When Cu6Ni4RuCo (space group Cm, no. 8) is calculated with HSE06 (remark: doubtful; another spin order may be lower), the total magnetic moment is 6.60 μB/formula unit.

When In4Rh5Ca (space group C2/m, no. 12) is calculated with GGA-PBEsol, the total magnetic moment is 0.00 μB/formula unit.